Calculated properties

According to HSE06+D3, Sm(OH)2Cl (Pnma) (remark: 4f moments left out) has a magnetic moment per formula unit of 0.00 μB.
According to r2SCAN, RbKBi₂O₆ (R3̄) has a net magnetic moment of 0.00 μB/formula unit.
According to r2SCAN, Ni2RuIn6Te (Fmm2) has a magnetic moment of 0.00 μB per formula unit.
According to PBEsol, MnPt7Si2 (I4/mmm) (remark: other calculations of this phase find no net moment) has a net magnetic moment per f.u. of 4.21 μB.
At the r2SCAN level, Ag₃RuO₄ (P4₁22) shows a magnetic moment per formula unit of 0.00 μB.
At the r2SCAN level, Ca₉In₃N₂ (P3̄m1) shows a total magnetization of 0.00 μB per formula unit.
According to r2SCAN, K₃SbS₄ (potassium thioantimonate) (I4̄3m) has a magnetic moment of 0.00 μB per formula unit.
At the r2SCANh level, Li₃SbO₄ (lithium orthoantimonate) (P2/c) shows a total spin moment of 0.00 μB per formula unit.